DFT results

[HSE06 hybrid DFT] KBS2O8 (C2): computed E_g (direct) = 7.74 eV, density ρ = 2.31 g/cm^3, energy relative to the most stable decomposition products = 54 meV/atom
[HSE06 hybrid DFT] MgHfO3 (R3c): computed E_g (direct) = 6.94 eV, density ρ = 7.33 g/cm^3, energy relative to the most stable decomposition products = 29 meV/atom
[HSE06 hybrid DFT] ScGeS3 (C2/m): computed E_g (direct) = 2.07 eV
[HSE06 hybrid DFT] Li10AuN3 (Pmmm): computed E_g (direct) = 1.00 eV
[r2SCAN meta-GGA] K3TmU3O12 (R-3m) (remark: 4f levels left out): computed E_g (direct) = 2.30 eV
[HSE06 hybrid DFT] Bi2Cd2Se5 (P-3m1): computed E_g (direct) = 0.76 eV
[HSE06 hybrid DFT] PbFCl-type lanthanum oxide chloride: computed E_g (direct) = 5.62 eV
[r2SCANh] LiInW2O8 (lithium indium double tungstate) (P2/c), no spin: computed E_g (direct) = 4.63 eV, density ρ = 7.53 g/cm^3; vs measured: LiInW2O8 (C2/c): density 7.42 g/cm³ (X-ray density, X-ray diffraction)